Computed values

crystal & symmetry & system & observed & theory & remark & result \\
\hline
Cu1 Ga1 Se4 Sn1 & I-4, tetragonal & (001) plane strained biaxially by +2%, remaining dimensions unchanged & unstrained Cu1 Ga1 Se4 Sn1 (tetragonal): band gap = 1.42 eV & DFT-PBEsol & - & theoretical bandgap energy 0.37 eV \\
Se1 Ti2 & P6$_{3}$/mmc, hexagonal & - & - & DFT-PBEsol & without LO-TO splitting & maximum zone-center phonon frequency (no LO-TO splitting) 330 cm⁻¹ \\
Ag3 Se3 Y1 & R-3, rhombohedral & n-type carriers & - & r²SCAN+SOC & - & maximum PF/τ at room temperature 1.6 ×10¹⁰ W/(m K² s); maximum PF/τ at 600 K 4.5 ×10¹⁰ W/(m K² s); maximum PF/τ at 900 K 8.2 ×10¹⁰ W/(m K² s) \\
Hg1 Na4 P2 & R-3m, rhombohedral & - & - & r²SCAN+rVV10 & - & pressure derivative of the band gap -64.9 meV/GPa; theoretical bandgap volume deformation potential α$_{V}$ 1.74 eV; theoretical direct-gap volume deformation potential a$_{V}$ -2.38 eV; incompressibility K 26.8 GPa \\
Ba4 O12 Ru3 Y1 & Cm, monoclinic & - & - & r²SCAN shifted to the HSE06 gap & - & theoretical absorption threshold measured from the band-gap energy 0.12 eV; direct absorption edge (α = 10 μm⁻¹) 1.81 eV; limiting efficiency of a 0.5-micrometre-thick solar cell based on the direct absorption spectrum 26.6 % \\
amorphous As$_{43}$S$_{57}$ & - & - & - & r²SCAN with HSE06's shift & a learned potential made the glass & refractive index at 1550 nm 2.465 \\
cubic ScF$_{3}$ (110) covered by orthorhombic LaInO$_{3}$ (100) & - & - & - & r²SCAN+rVV10 with HSE06 band edges & - & valence-band offset (LaInO$_{3}$ minus ScF$_{3}$) 3.29 eV; conduction-band offset (LaInO$_{3}$ minus ScF$_{3}$) -1.15 eV \\
Cd1 Mg2 S2 Se1 & Cmc2$_{1}$, orthorhombic & - & - & r²SCAN+rVV10 & - & orientationally averaged coefficient of linear thermal expansion α$_{L}$ at room temperature from fully quasiharmonic r²SCAN calculations 4.8 ppm/°C; fraction of the positive contribution to thermal expansion canceled by modes with negative Grüneisen parameters at room temperature (r2SCAN) 40 %; absolute deviation of the average CLTE at room temperature from 17 × 10⁻⁶/K, calculated with vdW-corrected r²SCAN 12.27 ppm/°C \\
Rh1 Ta3 & Fm-3m, cubic & - & - & DFT-HSE06 & - & softest optical mode frequency at q = 0 (negative if unstable) 154.4 cm⁻¹ \\
BiGaAl2S6 & C2/c & - & - & r²SCAN+rVV10 & - & 6s-projected electron count per Bi site in the occupied bands 1.9; centroid of the occupied Bi 6s PDOS (E$_{VBM}$ = 0) -9.49 eV; 6p-projected electron count per Bi site in the occupied bands 2.1; 4s-projected electron count per Ga site in the occupied bands 1.0; centroid of the occupied Ga 4s PDOS (E$_{VBM}$ = 0) -7.44 eV; 4p-projected electron count per Ga site in the occupied bands 1.7 \\
Ba1 Ge2 Mg4 Si1 & P4/mmm, tetragonal & - & - & DFT-r2SCAN & - & modulus of elasticity in shear 45.2 GPa; Young's modulus of elasticity 106 GPa; ν 0.17; theoretical density 3.64 g/cm3; incompressibility K 52.7 GPa; A^U 0.04 \\
Ba2 Ca1 Sb4 Sn2 & C2/m, monoclinic & - & - & r²SCAN+rVV10 & metallic, and in good metals electrons carry most of the heat & ratio of bulk to shear moduli (K/G) 2.39; compressional wave velocity 2.84 km s⁻¹; sound velocity v$_{T}$ (shear mode) 1.47 km s⁻¹; average sound speed v$_{avg}$ 1.65 km s⁻¹; Debye temperature θ$_{D}$ 152 K; theoretical minimum κ$_{L}$ 0.31 W/m-K \\
zinc-blende BeSe & F-43m, cubic & - & - & DFT-PBE & - & heat of formation -0.79 eV per atom \\
TlPu(CO3)2 & C2/c & - & - & r²SCAN+U & - & C–O nearest-neighbor distance 1.27 Å; Pu–O nearest-neighbor distance 2.37 Å; Tl–O nearest-neighbor distance 2.90 Å \\
HfZrO4 & Pc & Ta on Hf's site next to interstitial H, an ordered alloy & - & PBE0 & some electrons of Ta_Hf–H_i(-3) may be the host's own & E$_{b}$ (Ta$_{Hf}^{-2}$ + H$_{i}^{-1}$ -> (Ta$_{Hf}$–H$_{i}$)$^{-3}$, isolated defects minus complex) 0.51 eV \\
Hg3 Te5 Zn2 & I-4m2, tetragonal & +2.4% uniaxial deformation along [001], cell otherwise fixed & - & PET-OMAD-S+D3(BJ) (machine-learned potential) & without LO-TO splitting & maximum zone-center phonon frequency (no LO-TO splitting) 187 cm⁻¹ \\
wurtzite-stannite Cu$_{2}$MgSiSe$_{4}$ & - & P at the Si position (P$_{Si}$) & - & r²SCAN with HSE06 band edges & - & PL FWHM (300 K, hole capture, initial charge 0) 0.27 eV \\
Zn3BeSe4 & I-42m & Se on Zn's site, site 4d at 0 0.5 0.25 & - & r²SCAN with HSE06 band edges & further charges may be stable & unpaired-electron count n$_{unp}$ at a net charge of +2 0.00; unpaired-electron count n$_{unp}$ at a net charge of +1 1; unpaired-electron count n$_{unp}$ at a net charge of 0 0.00; unpaired-electron count n$_{unp}$ at a net charge of -1 1; unpaired-electron count n$_{unp}$ at a net charge of -2 0.00 \\
Co3 Cu6 Ni1 & R3m, rhombohedral & - & - & DFT-r2SCAN & the magnetic order is undecided & maximum magnetic moment on an individual atom 1.98 μB; magnetisation μ$_{0M}$ 0.00 T; modulus of the electron spin polarization P(E$_{F}$) 0.00 %; energy of the lowest non-ferromagnetic order relative to the ferromagnetic state -1 meV per magnetic atom \\
Sb1 Se8 Zr3 & R-3m, rhombohedral & - & - & r²SCAN+rVV10 & - & L* 67; a* value 2; CIELAB b* 3; C*$_{ab}$ 4 \\
C3 N1 Ti4 & Pm-3m, cubic & - & - & DFT-r2SCAN & - & ω$_{p}$ 4.81 eV; √⟨v_F²⟩ 6.49 ×10⁵ m/s; bulk resistivity × electron mean free path 13.9 ×10⁻¹⁶ Ω m² \\
Ba2 La2 O12 W2 Zn1 & R-3, rhombohedral & (0001) facet, Ba-terminated, with 3 O beneath, from the bulk band edges & - & DFT-r2SCAN & - & surface ionization energy 4.59 eV \\
Ag1 Br6 Zr1 & C2/m, monoclinic & - & - & r²SCAN+rVV10 & - & in-plane effective electron mass m*$_{e}$,∥ 2.1 m0; electron DOS effective mass 5.1 m0; effective conduction band density of states (300 K) 2.9e+20 cm^-3; spacing of the two lowest conduction bands in the spin channel of the CBM 2.04 eV; m$_{h}$* 2.0 m0; in-plane hole mass 1.6 m0 \\
InSiS3 & P-31m & - & - & r²SCAN+rVV10 & - & κ$_{ph}$,a (300 K, r2SCAN BTE) 6.88 W/m-K; κ$_{lat}$,b (300 K, BTE, r2SCAN) 6.88 W/m-K; lattice thermal conductivity along the c axis at room temperature (BTE, r2SCAN) 2.13 W/m-K; phonon mean free path at which the normalized cumulative κ$_{L}$ reaches 0.5 (BTE with r2SCAN, T = 300 K) 93.2 nm; average LTC at room temperature excluding isotope scattering, from r2SCAN Boltzmann transport calculations 5.33 W/m-K; τ$_{4ph}$⁻¹/τ$_{tot}$⁻¹ for heat-carrying modes (r2SCAN-BTE, T = 300 K) 6.0 % \\
Br3 Co1 H4 N1 & P-1, triclinic & - & - & r²SCAN+U+rVV10 & - & 2p-projected electron count per N site in the occupied bands 4.2; centroid of the occupied N 2p PDOS (E$_{VBM}$ = 0) -8.45 eV; 1s-projected electron count per H site in the occupied bands 0.5; centroid of the occupied H 1s PDOS (E$_{VBM}$ = 0) -8.45 eV; 3d-projected electron count per Co site in the occupied bands 7.3; centroid of the occupied Co 3d PDOS (E$_{VBM}$ = 0) -3.42 eV \\
P-4m2 InGaP2(112) [zincblende (110)] on P-4m2 InGaSb2(100) [zincblende (110)] & - & - & - & r²SCAN+rVV10 with HSE06 band edges & - & valence-band offset (InGaP$_{2}$ minus InGaSb$_{2}$) -0.67 eV; conduction-band offset (InGaP$_{2}$ minus InGaSb$_{2}$) 1.00 eV \\
KNbO$_{3}$–PbZr$_{x}$Ti$_{1-x}$O$_{3}$ (x = 0.75) heterointerface, coherently strained to (001)-oriented KNbO$_{3}$ & - & - & - & a dielectric-dependent hybrid+SOC & this method failed a lab check: barrier for electrons & conduction-band offset (PbZr$_{0.75}$Ti$_{0.25}$O$_{3}$ minus KNbO$_{3}$) 0.997 eV \\
Mn4 N12 P6 S1 & I-43m, cubic & - & - & DFT-r2SCAN & - & elastic stiffness C11 221 GPa; elastic stiffness C12 119 GPa; elastic stiffness C44 86.4 GPa \\
O7 W2 Y2 & C2, monoclinic & - & - & r²SCAN+U & the magnetic order is undecided & maximum magnetic moment on an individual atom 1.19 μB; magnetisation μ$_{0M}$ 0.00 T \\
C$_{5}$H$_{5}$CuIN$_{3}$O$_{2}$ & P2$_{1}$/c, monoclinic & - & - & r²SCAN+rVV10 & - & 3d-projected electron count per Cu site in the occupied bands 9.8; centroid of the occupied Cu 3d PDOS (E$_{VBM}$ = 0) -1.37 eV; 2p-projected electron count per C site in the occupied bands 2.5; centroid of the occupied C 2p PDOS (E$_{VBM}$ = 0) -6.60 eV; 2p-projected electron count per O site in the occupied bands 4.4; centroid of the occupied O 2p PDOS (E$_{VBM}$ = 0) -4.99 eV \\
Cu1 Mg2 O6 W1 & P1, triclinic & - & - & r²SCAN+U & - & distance to the convex hull 87 meV/atom; theoretical density 5.94 g/cm3 \\
Ca3 Ni6 P5 & Pmmn, orthorhombic & - & - & DFT-r2SCAN & - & ω$_{p}$ 2.91 eV; √⟨v_F²⟩ 2.74 ×10⁵ m/s; bulk resistivity × electron mean free path 17.5 ×10⁻¹⁶ Ω m²; minimum plasma energy ħω_p 2.00 eV; ω$_{p}$,max 3.95 eV; ρλ along the most favorable axis 10.2 ×10⁻¹⁶ Ω m² \\